compound & space group & theory & unscreened plasma energy of free electrons [eV] & least unscreened plasma energy over polarisations [eV] & lowest plasmon [eV] & sunlight absorbed by an opaque piece [%] & daylight through a 10 nm film [%] & width of hyperbolic range [eV] \\
\hline
Ge4 Rh6 Sc1 & #187 & r²SCAN & 2.98 & 2.68 & 19.49 & 44 & 23 & 0.00 \\